With r2SCAN, we obtain for TiMo₅ in Cmmm an absorptive part of the interband relative permittivity at 3 eV of 22 and an absorptive part of the interband relative permittivity at 5 eV of 18. With r2SCAN+rVV10, we obtain for amorphous C45N26Si21H8 at 2.887 g/cm³ (remark: a learned potential made the glass; the alloy has partly unmixed) a Cahill–Pohl κ_min at 300 K of 1.8 W/(m K), a Cahill-Pohl minimum thermal conductivity at high temperature of 3.1 W/(m K), a longitudinal sound velocity v_l of 11.2 km/s and a transverse speed of sound of 6.33 km/s. Calculations on LaCaPtAl in R3m with PBEsol yield a volume of 29 Å^3/atom. Calculations on C₁₆H₃₂N₈O₄PtS₄ in P-1 with r2SCAN+rVV10 yield a n(C 2p) per atom summed over filled states of 2.6, a VBM-referenced center of mass of the occupied C 2p partial DOS of -6.38 eV, a n(O 2p) per atom summed over filled states of 4.7, a VBM-referenced center of mass of the occupied O 2p partial DOS of -4.15 eV, a n(S 3p) per atom summed over filled states of 4.3 and a VBM-referenced center of mass of the occupied S 3p partial DOS of -3.18 eV.